PbSe2 (I4/mcm) by DFT-LDA -> lowest zone-centre optic mode frequency (negative when imaginary) -49.72 cm-1
β-InSe, +2% strain along the [1-100] axis, no transverse cell relaxation by r2SCAN+D3(BJ) -> lowest zone-centre optic mode frequency (negative when imaginary) 15.51 cm-1
Ca2RuIrGaSi (Pmm2) by GGA-PBEsol -> lowest zone-centre optic mode frequency (negative when imaginary) 127.0 cm-1
Ti3NbRu2 (P4/mmm) by r²SCAN -> lowest zone-centre optic mode frequency (negative when imaginary) 112.4 cm-1
Ti6In2C (P4/mmm) by MACE-MPA-0 (machine-learned potential) -> lowest zone-centre optic mode frequency (negative when imaginary) 89.51 cm-1
Sc5SbP4 (Immm) by PET-OMAD-S (machine-learned potential) -> lowest zone-centre optic mode frequency (negative when imaginary) 73.08 cm-1
Zr2NbAu (P4/mmm) by MACE-MPA-0 (machine-learned potential) -> lowest zone-centre optic mode frequency (negative when imaginary) 92.42 cm-1
HfTaCSb (P-6m2) by GGA-PBEsol -> lowest zone-centre optic mode frequency (negative when imaginary) 65.63 cm-1, phonon-limited basal-plane resistivity at 300 K 19.52 micro-ohm cm, e-ph resistivity at 300 K (I ∥ c) 31.55 micro-ohm cm, EPC constant λ 0.392, electron mean free path at 300 K 7.530 nm